First-principles data

Al3P2As (space group I-4m2); SCAN; harmonic mean of the directional hole effective masses: 0.328 mₑ
stannite-type CuMn2InSe4 (space group I-42m), -0.5% uniaxial strain along [110]; r2SCAN+rVV10; harmonic mean of the directional hole effective masses: 1.253 mₑ; largest atomic spin magnetic moment: 4.328 μ_B; E_strained − E_unstrained: 0.096 meV per atom; uniaxial stress σ (positive in tension): -0.256 GPa
Bi1 Br1 Ca1 Sr1 (space group R3m); mBEEF; harmonic mean of the directional hole effective masses: 0.432 mₑ
Hf1 S6 Se2 Ti1 Zr2 (space group Cm); optB88-vdW; harmonic mean of the directional hole effective masses: 0.285 mₑ
Ge1 Li1 Na1 O6 Te1 (space group R3), constrained to the NaLiTiTeO6 lattice; r2SCAN (remark: doubtful); harmonic mean of the directional hole effective masses: 4.451 mₑ
CdHg2Zn3Te6 (space group Pmm2); PBEsol+D3(BJ) (remark: doubtful: the gap is so narrow that the bands may be inverted); harmonic mean of the directional hole effective masses: 0.066 mₑ
Ca3 Mo2 O10 Pb1 (space group Pmm2); r2SCAN+rVV10 (remark: doubtful: two programs disagree under rev-vdW-DF2); harmonic mean of the directional hole effective masses: 2.203 mₑ
S1 Sb4 Se3 Te2 (space group R3m), (0001)-plane biaxial strain: -1%; rev-vdW-DF2 (remark: doubtful: the gap is so narrow that the bands may be inverted); harmonic mean of the directional hole effective masses: 0.516 mₑ
La4 S2 Se1 Te3 (space group Pm); LDA; harmonic mean of the directional hole effective masses: 0.908 mₑ
As1 I1 Te1 (space group P21/m), (100) in-plane biaxial strain of +2.4%, no out-of-plane cell relaxation; GLLB-SC; harmonic mean of the directional hole effective masses: 1.169 mₑ
wolframite-type InVO4 (space group P2/c), (001)-plane biaxial strain: +0.8%; PBEsol; harmonic mean of the directional hole effective masses: 1.165 mₑ; E_strained − E_unstrained: 1.006 meV per atom; average in-plane stress (tensile positive): 2.091 GPa
Br4 C6 O6 Ru2 (space group C2/m), +1.2% shear deformation between [100] and [010]; rVV10 (remark: doubtful); harmonic mean of the directional hole effective masses: 5.432 mₑ
Ba3 Nb1 O8 Ta1 (space group R3m); r2SCAN (remark: doubtful); harmonic mean of the directional hole effective masses: 2.356 mₑ
Pb2 S4 Se1 Sn4 Te1 (space group Cm), SL with (m, n) = (2, 2); r2SCAN; harmonic mean of the directional hole effective masses: 0.360 mₑ
C2H2BClF3N (space group P-1); r2SCAN+D3(BJ) (remark: doubtful); harmonic mean of the directional hole effective masses: 5.089 mₑ
Be1 Mg3 S1 Se1 Te2 (space group Cm); PBEsol+D3(BJ) (remark: doubtful); harmonic mean of the directional hole effective masses: 0.562 mₑ
Cu2CdGeS2Se2 (space group C2); r2SCAN; harmonic mean of the directional hole effective masses: 0.274 mₑ
I2 Rb1 Tl1 (space group R-3m); TPSS (remark: doubtful); harmonic mean of the directional hole effective masses: 1.715 mₑ
C18H10Cl2O2S2 (space group P-1); r2SCAN (remark: doubtful); harmonic mean of the directional hole effective masses: 6.404 mₑ
Cl1 F5 Fr2 Ga1 Na1 (space group I4mm); PBEsol (remark: doubtful); harmonic mean of the directional hole effective masses: 0.984 mₑ
Cs1 O4 Rb2 Tc1 (space group I-4); PBEsol (remark: doubtful); harmonic mean of the directional hole effective masses: 4.915 mₑ